DFT results

| Crystal | Space group | Functional | Result |
|---|---|---|---|
| tetragonal copper indium gallium selenide CuInGa4Se8 | P-42m, No. 111 | r2SCAN+rVV10 | volume of the conventional unit cell 338.0 Å³; number of atoms in the cell 14 |
| monoclinic platinum gallium oxide Pt2Ga2O7 | C2/m, No. 12 | DFT (r2SCAN) | cell volume 586.1 Å³; number of atoms in the cell 44 |
| rhombohedral ordered InAs0.25Sb0.75 | R3m, No. 160 | DFT (r2SCAN) | cell volume V (hexagonal axes) 804.5 Å³; number of atoms in the cell 24 |
| rhombohedral Mg2CdTeO6 | R3, No. 146 | r2SCAN-L | cell volume V (hexagonal axes, Z = 3) 345.2 Å³ |
| orthorhombic intermetallic MgY2Ag | Amm2, No. 38 | DFT (PBEsol) | volume of the conventional unit cell (Z = 2) 198.9 Å³; volume per atom 24.87 Å³ |
| monoclinic silver aluminum oxide AgAl4O7 | C2/m, No. 12 | DFT (PBEsol) | conventional cell volume (48 atoms) 500.2 Å³ |
| tetragonal molybdenum arsenide MoAs | I41md, No. 109 | r2SCAN+rVV10 | volume of the unit cell 128.9 Å³; number of atoms in the cell 8; volume per atom 16.12 Å³ |
| orthorhombic LaSCl | Pnma, No. 62 | SevenNet-l3i5 (machine-learned potential) | cell volume V (Z = 4) 290.5 Å³ |
| rhombohedral mercury rhodium fluoride HgRhF6 | R-3, No. 148 | r2SCAN+rVV10 | unit cell volume (hexagonal axes) 323.2 Å³; number of atoms in the cell 24 |
| T1-phase NaNbO3 | Cmcm, No. 63 | DFT (r2SCAN) | unit cell volume 470.3 Å³; number of formula units Z 8 |
| triclinic In2GaAs2Sb | P1, No. 1 | hybrid DFT (HSE06) | unit-cell volume (Z = 1) 170.4 Å³ |
| MgGeN2 | R-3m | DFT (r2SCAN) | unit cell volume (hexagonal axes, 12 atoms) 166.1 Å³; volume per atom 13.84 Å³ |
| orthorhombic intermetallic Sr2Zn3 | Cmcm, No. 63 | DFT (r2SCAN) | volume of the unit cell 552.8 Å³; number of atoms in the cell 20 |
| rhombohedral BiAl(BO3)2 | R-3, No. 148 | DFT (r2SCAN) | unit-cell volume (hexagonal axes) 305.7 Å³; number of formula units Z 3 |
| orthorhombic intermetallic Co2AlSn | Cmcm, No. 63 | PET-OMat-S (machine-learned potential) | unit cell volume (16 atoms) 218.6 Å³ |
| monoclinic bismuth vanadium oxide Bi25VO40 | C2, No. 5 | DFT (r2SCAN) | volume of the unit cell (132 atoms) 2185 Å³; volume per atom 16.55 Å³ |